compound & space group & method & formation energy from the elements [eV per atom] \\
\hline
barium manganese aluminum nitride Ba2MnAlN3 & P-1, No. 2 & r2SCAN & -0.84 \\